Simulation summary

Q: What does DFT-r2SCAN give for BaMg4Zn2 (Cmmm)?
A: The energy above hull (E_hull) is 22 meV/atom, the cohesive energy per atom is 1.81 eV per atom, the total DOS at the Fermi energy is 0.58 per eV per atom, the γ_band is 9.52 mJ/(mol K²) and the D_calc is 3.46 g/cm3.

Q: What does DFT-r2SCAN give for ScNb2Ru5B2 (Cmmm)?
A: The energy above hull (E_hull) is 0.0 meV/atom, the cohesive energy per atom is 6.66 eV per atom, the total DOS at the Fermi energy is 0.40 per eV per atom, the γ_band is 9.4 mJ/(mol K²) and the D_calc is 9.37 g/cm3.

Task: estimate the r2SCAN+U result for Mo2O3 (R-3c).
Answer: lattice vibrational entropy at 50 K 4.0 J/(mol K), lattice vibrational entropy at 100 K 19.0 J/(mol K), lattice vibrational entropy at 200 K 56.0 J/(mol K), lattice vibrational entropy at 298 K 90.0 J/(mol K), lattice vibrational entropy at 600 K 165.0 J/(mol K) and lattice vibrational entropy at 1000 K 226.0 J/(mol K)

Q: What does DFT-r2SCAN give for γ-TiH (P4_2/mmc)?
A: The lattice vibrational entropy at 50 K is 1.4 J/(mol K), the lattice vibrational entropy at 100 K is 7.4 J/(mol K), the lattice vibrational entropy at 200 K is 19.4 J/(mol K), the lattice vibrational entropy at 298 K is 28.6 J/(mol K), the lattice vibrational entropy at 600 K is 49.2 J/(mol K) and the lattice vibrational entropy at 1000 K is 69.6 J/(mol K).

Task: estimate the DFT-r2SCAN result for CuAl2O4 (Cm).
Answer: constant-volume heat capacity at 50 K 9.1 J/(mol K), constant-volume heat capacity at 100 K 33.6 J/(mol K), constant-volume heat capacity at 200 K 87.5 J/(mol K), constant-volume heat capacity at 298 K 121.8 J/(mol K), constant-volume heat capacity at 600 K 158.2 J/(mol K) and constant-volume heat capacity at 1000 K 168.0 J/(mol K)
In the lab, CuAl2O4 (Fd-3m) shows a heat capacity of 127.09 J/(mol K) (298 K).

Q: What does PBEsol+DMFT give for Hf2MnIr (I4/mmm)?
A: The electronic specific-heat coefficient γ is 1.740 mJ/(mol K²).

Task: estimate the r2SCAN+rVV10 result for CdZnSe2 (I-42d).
Answer: constant-volume heat capacity at 50 K 38.4 J/(mol K), constant-volume heat capacity at 100 K 70.4 J/(mol K), constant-volume heat capacity at 200 K 90.4 J/(mol K), constant-volume heat capacity at 298 K 95.2 J/(mol K), constant-volume heat capacity at 600 K 98.8 J/(mol K) and constant-volume heat capacity at 1000 K 99.2 J/(mol K)

Q: What does DFT-r2SCAN give for La4AuGa12 (Im-3m)?
A: The energy above hull (E_hull) is 95 meV/atom, the cohesive energy per atom is 3.73 eV per atom, the total DOS at the Fermi energy is 0.33 per eV per atom, the γ_band is 13.3 mJ/(mol K²), the D_calc is 7.42 g/cm3 and the ΔH_f (incl. SOC) is -0.603 eV per atom.